Ag6 Ba1 Ca2 (No. 191) by r2SCAN meta-GGA → V/N 25 Å³/atom
tantalum nickel sulfide (No. 63) by rev-vdW-DF2 → V/N 20 Å³/atom
In1 Ra1 Sb1 (No. 62) by r2SCAN+rVV10 → V/N 38 Å³/atom
N4 Nb1 Y3 (No. 65) by vdW-DF3-opt1 → V/N 13 Å³/atom